Calculated properties

crystal	space group	theory	result
LaRuSn2	Cmcm	r2SCAN meta-GGA	conventional cell volume (16 atoms) 377.4 Å³
Hg2O6S2	P-1	rev-vdW-DF2	volume of the conventional unit cell 162.0 Å³; number of formula units Z 1
Ge3PbSi2	Imm2	DFT (PBEsol)	unit cell volume (Z = 2) 290.2 Å³
Y5Tl3	P63/mcm	r2SCAN meta-GGA	cell volume (16 atoms) 468.8 Å³
Co4Nb3Ru5	Pmmm	r2SCAN meta-GGA	cell volume V 159.7 Å³; number of atoms in the cell 12
Cu5In	P-6m2	PET-MAD-S 1.6 (machine-learned potential)	unit-cell volume 81.85 Å³; number of atoms in the cell 6; volume per atom 13.64 Å³
CoH6Y	R-3m	DFT (PBEsol)	unit cell volume (hexagonal axes) 169.0 Å³; number of atoms in the cell 24
Co4Si4TaZr	Cmmm	rev-vdW-DF2	volume of the unit cell 259.6 Å³; number of formula units Z 2